FeB-type HfB (space group Pnma)
functional: DFT (r2SCAN)
shear modulus G: 174 GPa
Young's modulus (Y): 406 GPa

As2 Li1 Na1 S4 (space group P1)
functional: DFT (r2SCAN)
shear modulus G: 12.8 GPa
Young's modulus (Y): 32.4 GPa
Poisson's ratio ν: 0.26
volumetric mass density: 2.92 g/cm³
bulk modulus of elasticity: 22.5 GPa
A^U: 1.2

BaSrGe (space group P4/nmm)
functional: DFT (r2SCAN)
shear modulus G: 12.6 GPa
Young's modulus (Y): 32.5 GPa
Poisson's ratio ν: 0.29
volumetric mass density: 4.37 g/cm³
bulk modulus of elasticity: 25.4 GPa
A^U: 1.2

Rh5 Si1 Zr1 (space group P4/mmm)
functional: DFT (r2SCAN)
shear modulus G: 101 GPa
Young's modulus (Y): 264 GPa
Poisson's ratio ν: 0.30
volumetric mass density: 10.1 g/cm³
bulk modulus of elasticity: 225 GPa
A^U: 0.19

B1 La3 S6 (space group Cmc21)
functional: DFT (r2SCAN)
shear modulus G: 23.6 GPa
Young's modulus (Y): 62.8 GPa
Poisson's ratio ν: 0.33
volumetric mass density: 4.15 g/cm³
bulk modulus of elasticity: 61.6 GPa
A^U: 0.21

Ir1 La1 P1 (space group I41md)
functional: DFT (r2SCAN)
shear modulus G: 45.6 GPa
Young's modulus (Y): 123 GPa
Poisson's ratio ν: 0.35
volumetric mass density: 9.71 g/cm³
bulk modulus of elasticity: 137 GPa
A^U: 0.10

Ni2 Si2 Tb1 (space group I4/mmm)
functional: DFT (r2SCAN)
shear modulus G: 78.4 GPa
Young's modulus (Y): 200 GPa
Poisson's ratio ν: 0.27
volumetric mass density: 7.45 g/cm³
bulk modulus of elasticity: 147 GPa
A^U: 0.19

Pt2 Y4 Zn1 (space group R-3m)
functional: DFT (r2SCAN)
shear modulus G: 30.5 GPa
Young's modulus (Y): 81.6 GPa
Poisson's ratio ν: 0.34
volumetric mass density: 8.04 g/cm³
bulk modulus of elasticity: 84.3 GPa
A^U: 0.58